Calculated properties

According to B3LYP, Ba3SrAsSe2I [Pm] has a polycrystalline shear wave velocity of 2.017 km/s and a Debye temperature ΘD from the average sound velocity of 196.2 K.
According to r²SCAN, Ba2MgAg3Al4 [P-4m2] has a barium 5d density of states at the Fermi energy per eV per barium atom of 0.81, a silver 4d density of states at the Fermi energy per eV per silver atom of 0.069 and an aluminum 3p density of states at the Fermi energy per eV per aluminum atom of 0.93.
According to rev-vdW-DF2, orthorhombic DyO(NO₃) [Aem2, orthorhombic] (remark: 4f levels left out) has a calculated energy gap of 2.78 eV.
According to r²SCAN, trigonal PbSi₂Ge₃ [P3m1, trigonal] (at the lattice parameters of SnSi₂Ge₃) has an average nearest-neighbor distance of 2.427 angstrom and an avg. NN distance at the Pb site (4 neighbors) of 2.623 angstrom.
At the r²SCAN+rVV10 with HSE06 band edges level, the point defect Moᵢ in P-phase copper(I) tetrathiomolybdate (growth conditions giving the lowest defect formation energy) shows an E_f(q = 0, EF = E_VBM) of 4.51 eV, an E_f(q = -1, EF = E_VBM) of 6.28 eV and an E_f(q = -2, EF = E_VBM) of 8.85 eV.
According to HSE06 with spin–orbit coupling, rhombohedral indium sulfide (In₂S₃) [R3̄c, rhombohedral] has a thermoelectric power of the undoped crystal parallel to the a axis at 900 K of -633 μV/K and a Seebeck tensor component Scc at 900 K without doping of -604 μV/K.
At the r²SCAN+D3(BJ) level, cubic BaIn₂O₄ (barium indium oxide) [Fd3̄m, cubic] (under 6 GPa pressure) shows a softest optical mode frequency at q = 0 (negative if unstable) of 92.77 1/cm, an orientationally averaged electronic relative permittivity εr,∞ of 3.975, a n_avg (long-wavelength limit, mean over directions) of 1.994 and a Δn (ne − no) of 0.000.
According to r²SCAN, orthorhombic KAuS₂ (potassium gold sulfide) [Cmcm, orthorhombic] (at the lattice parameters of RbAuS₂) has an electron effective mass of 0.58 m0.
According to r²SCAN+rVV10, triclinic BeAl₂SiO₆ [P1̄, triclinic] has a calculated energy gap of 4.14 eV.
At the r²SCAN level, tetragonal FeNi₂AuN (iron nickel gold nitride) [P4/mmm, tetragonal] shows a R(450 nm) of 45 %, a R(550 nm) of 46 %, a R(633 nm) of 50 % and a R(650 nm) of 51 %.
At the r²SCAN+rVV10 level, orthorhombic CsTa₂S₄ (cesium tantalum sulfide) [Pnnm, orthorhombic] shows an unscreened Drude plasma energy of 2.29 eV, a smallest eigenvalue of the unscreened plasma frequency tensor of 0.18 eV, a lowest bulk plasmon energy of 1.01 eV, an interband transition threshold of 2.28 eV, a width Δ(ħω) of the transparency band above the plasmon of 1.27 eV and a solar-weighted absorptance of an optically thick sample of 74 %.
According to HSE, ZnSnP14 [Pnma] has a thermoelectric power of the undoped crystal parallel to the a axis at 900 K of -54 μV/K, a thermoelectric power of the undoped crystal parallel to the b axis at 900 K of -617 μV/K and a Seebeck tensor component Scc at 900 K without doping of -300 μV/K.
According to GGA-PBEsol, CrAlF6 [R-3] has a bulk modulus K of 38 GPa.
According to HSE, Ba3In2O6 [I4/mmm] (+3% shear strain between [110] and [001]) has a calculated direct gap Eg,dir of 2.887 eV, an energy difference ΔE with respect to the unstrained lattice of 2.025 meV/atom and a shear component of the stress tensor of 1.252 GPa.
At the r²SCAN+rVV10 level, bilayer VCl₂ (remark: this method failed a lab check: normal stiffness) shows a normal stiffness of 45.9 GPa/nm.
At the r²SCAN0 level, tetragonal tellurium tetraiodide (TeI₄) [I4₁/amd, tetragonal] shows a V/N of 45.9 Å³ per atom.
At the r²SCAN level, monoclinic BaCuBS₃ [C2/m, monoclinic] shows an elastic shear modulus of 12.4 GPa, an elastic modulus (E) of 33.0 GPa, a ν of 0.34, a calculated density of 3.86 g/cc, a hydrostatic bulk modulus of 30.6 GPa and an A^U of 7.4.
According to GGA-PBEsol, triclinic ScAgSn₂Se₄ (scandium silver tin selenide) [P1̄, triclinic] (chemically ordered, P1̄) has a total-energy difference E − E(ordered P2/m) of -22.32 meV/atom.
At the r²SCAN+rVV10 level, rhombohedral Ba₂Pd₂Ga intermetallic [R3̄m, rhombohedral] shows an unscreened plasma frequency of 3.80 eV, an rms Fermi velocity ⟨v_F²⟩^(1/2) of 5.60 ×10⁵ m/s, a figure of merit ρ0λ of 21.0 ×10⁻¹⁶ Ω m², a ħω_p,min of 1.90 eV, an ωp,max of 4.46 eV and a figure of merit ρλ along the optimal transport axis of 16.0 ×10⁻¹⁶ Ω m².
According to r²SCAN, Pd on In's site in amorphous InGaZnO4 (mean over sites, Fermi level at the valence band's top, against fcc Pd and tetragonal In) (remark: the same calculation in HSE06 failed its lab check; a learned potential made the glass) has a formation energy in charge state +1 of 3.49 eV, a formation energy in charge state 0 of 3.84 eV, a formation energy in charge state -1 of 4.95 eV, a formation energy in charge state -2 of 7.56 eV and a formation energy in charge state -3 of 10.64 eV.
According to r²SCAN+rVV10, amorphous (Nb₂O₅)₀.₄₄₉(TiO₂)₀.₂₉(WO₃)₀.₁₅₉(SiO₂)₀.₁₀₁ (remark: a learned potential made the glass; the cells have voids) has a Born effective charge averaged over Nb atoms of 6.11 e, a Born effective charge averaged over O atoms of -2.35 e, a Born effective charge averaged over Si atoms of 4.16 e, a Born effective charge averaged over Ti atoms of 5.06 e and a Born effective charge averaged over W atoms of 5.79 e.
At the r²SCAN+rVV10 shifted to the HSE06 gap level, triclinic C₇H₆N₄S [P1̄, triclinic] shows an energy at which direct absorption first reaches 1 per micrometre of 2.88 eV, a calculated absorption onset relative to the band gap of 0.04 eV, an energy at which direct absorption first reaches 10 per micrometre of 2.92 eV, an absorption coefficient at 589 nm from direct transitions of 0.00 per μm and an ideal solar conversion efficiency of a 0.5 micron thick PV cell without phonon-assisted absorption of 5.7 %.
At the r²SCAN level, monoclinic Ca₂FeN₂ (calcium iron nitride) [C2/m, monoclinic] (temperature: 300 K) shows an a-axis phonon thermal conductivity κph of 9.7 W/(m K), a lattice thermal conductivity along the b axis of 10 W/(m K) and a κL along c of 7.8 W/(m K).
According to r²SCAN, cubic BaLa₂O₄ (barium lanthanum oxide) [Fd3̄m, cubic] has an energy gain upon hole self-trapping of 0.47 eV and a hole polaron level depth (ε_pol − E_VBM) of 1.27 eV.
At the r²SCAN level, Yb3Pd2Ga9 [Immm] shows an elastic tensor component C11 of 163 GPa, an elastic tensor component C12 of 65.6 GPa, an elastic tensor component C13 of 50.9 GPa, an elastic tensor component C22 of 132 GPa, an elastic tensor component C23 of 54.2 GPa and an elastic tensor component C33 of 154 GPa.
According to r²SCAN, tetragonal LaNiAsN [P4/nmm, tetragonal] has an Im ε_inter at ħω = 0.5 eV of 11, an Im ε_inter at ħω = 0.75 eV of 15, an Im ε_inter at ħω = 1 eV of 7.7, an Im ε_inter at ħω = 1.25 eV of 6.1, an Im ε_inter at ħω = 1.5 eV of 6.6 and an Im ε_inter at ħω = 2 eV of 6.2.
At the r²SCAN level, rhombohedral LaCo₂Cu intermetallic [R3̄m, rhombohedral] shows a closest Co–Cu contact distance of 2.40 angstrom and a closest La–Co contact distance of 2.67 angstrom.
According to r²SCAN, tetragonal CuGaAlO₄ (copper gallium aluminum oxide) [P4₁22, tetragonal] (remark: without LO-TO splitting) has a highest phonon wavenumber at q = 0 (without LO–TO splitting) of 770 1/cm.
According to r²SCAN+rVV10 with HSE06 band edges, the point defect V_Si in olivine-type Ca₂SiSe₄ (growth conditions giving the lowest defect formation energy) (remark: further charges may be stable) has a formation energy (EF = Eg/2) of 2.81 eV.
According to r²SCAN, tetragonal NiRh₂Ga₃ intermetallic [P4/mmm, tetragonal] has a bulk modulus K of 198 GPa.
According to HSE, orthorhombic BaCoN₃ (barium cobalt nitride) [Cmcm, orthorhombic] has a calculated energy gap of 0.00 eV.
At the r²SCAN+U level, rhombohedral CaMnF₆ (calcium manganese fluoride) [R3̄, rhombohedral] shows an electron effective mass of 8.50 m0.